{"formula": "Ga3AuAg4", "sg": "I4/mmm", "xc": "DFT-r2SCAN", "density of states at the Fermi energy including spin-orbit interaction [per eV per atom]": 0.30}
{"formula": "AgNiIrF6", "sg": "P-31c", "xc": "r2SCAN+U shifted to the HSE06 gap", "direct absorption onset at α = 1 μm⁻¹ [eV]": 4.19, "calculated offset of the absorption onset above the band gap [eV]": 0.30, "direct absorption onset at α = 10 μm⁻¹ [eV]": 4.56, "linear absorption coefficient (direct transitions, 589 nm) [per μm]": 0.00, "η_max of an ideal 0.5 μm thick solar cell (direct transitions only) [%]": 0.0}
{"formula": "PdNi7", "sg": "P-6m2", "xc": "r2SCAN+SOC", "spin magnetization [T]": 0.75}
{"formula": "Al12Mg16La", "sg": "R3m", "xc": "DFT-r2SCAN", "calculated energy gap [eV]": 0.0}
{"formula": "Nb4Rh4Ga2BiSb", "sg": "I-4", "xc": "MACE-MPA-0 (machine-learned potential)", "lowest ω_opt(Γ) (< 0 if imaginary) [cm^-1]": 96.38}
{"formula": "lanthanum yttrium oxide/lanthanum lutetium oxide heterostructure on LaLuO3(001)", "xc": "a dielectric-dependent hybrid+SOC", "remark": "this method failed a lab check: barrier for electrons", "conduction-band offset (LaLuO3 minus LaYO3) [eV]": 0.068}
{"formula": "Al3MgO", "sg": "Pm-3m", "xc": "DFT (LDA)", "ΔHf [eV per atom]": -0.4}
{"formula": "Mn3Zn3O8", "sg": "C2/m", "xc": "r2SCAN+U", "convex hull distance ΔE_hull [meV per atom]": 15, "ρ_calc [g/cc]": 5.49}